r2SCAN meta-GGA run on AuInI4 in I-4 finished: unit cell volume (12 atoms) = 502.6 Å³
DFT-LDA run on beta-GaS in P63/mmc finished: unit cell volume (8 atoms) = 165.2 Å³
HSE06 hybrid DFT run on TiMo3 in Immm finished: cell volume = 123.3 Å³, number of formula units Z = 2, volume per atom = 15.41 Å³
r2SCAN meta-GGA run on gillardite (Cu3Ni(OH)6Cl2) finished: volume of the unit cell (hexagonal axes) = 558.9 Å³, number of formula units Z = 3